Computed values

Formula; Symmetry; Case; Functional; Electronic specific heat coefficient C_el/T [mJ/(mol K²)]
LaRuGe; P4/nmm; -; PBEsol+DMFT; 5.466
Ni6AgCu; P-1; -; PBEsol+DMFT; 140.72
TiAlN2; I41/amd; -; PBEsol+DMFT; 3.612
HfV2Al4; I4/mmm; -; PBEsol+DMFT; 8.085
Co2PdNi; I-4m2; -; PBEsol+DMFT; 149.88
Ba2PdNiSb2; P-6m2; +2.4% isotropic strain within the (0001) plane; PBEsol+DMFT; 30.888
Nb2VW; Fm-3m; -; PBEsol+DMFT; 15.100
CaCo2P2; -; (100)-oriented film, thickness t ≈ 8 Å (ordered-cell indices), Sr substitution at the outermost Ca sites; PBEsol+DMFT; 10.435
Mg6RhIn2; P-62m; -; PBEsol+DMFT; 7.848
ScTiB4; P6/mmm; (1+1) SL; PBEsol+DMFT; 3.708
Ni5Ag3; Fmmm; -3.6% strain applied along the [100] axis; PBEsol+DMFT; 126.00
CrMo3Ru2; R-3m; +1.2% isotropic strain within the (11-20) plane; PBEsol+DMFT; 8.982
CoPd2InSb; P-6m2; -; PBEsol+DMFT; 14.565
V2SnWS8; Pmm2; -; PBEsol+DMFT; 39.98
MoIr4Al5; P4/mmm; -; PBEsol+DMFT; 14.35
Co2PtCu2; Immm; -; PBEsol+DMFT; 75.50
RuCo3Ag; R3m; -; PBEsol+DMFT; 48.255
Co6Pt2Ni; C2/m; -; PBEsol+DMFT; 142.20
NbSiBi; P4/nmm; -; PBEsol+DMFT; 2.421
Sr2CoAuP2; P-6m2; -; PBEsol+DMFT; 21.900
Fe3SnGe; R-3m; -; PBEsol+DMFT; 104.90
Ta5Nb2; I4/mmm; -1.5% isotropic strain within the (001) plane; PBEsol+DMFT; 24.052
Ta2V2C3; C2/m; -; PBEsol+DMFT; 10.339
MoCd12; Im-3; -; PBEsol+DMFT; 9.09